{"formula": "trigonal AgZnAl", "sg": "P3m1", "xc": "r2SCAN", "main component V_zz of the EFG tensor at Ag [×10²¹ V/m²]": -0.47, "η of the EFG at Ag": 0.00, "main component V_zz of the EFG tensor at Zn [×10²¹ V/m²]": -3.60, "η of the EFG at Zn": 0.00, "magnitude of the Zn quadrupole coupling constant [MHz]": 10.6, "highest-frequency Zn NQR line [MHz]": 3.18}